{"formula": "YInP2", "sg": "P3m1", "xc": "r2SCAN+rVV10", "volume of the unit cell [Å³]": 98.68, "number of formula units Z": 1, "volume per atom [Å³]": 24.67}
{"formula": "ThNi2H2", "sg": "P6/mmm", "xc": "LDA", "unit cell volume (Z = 1) [Å³]": 53.96}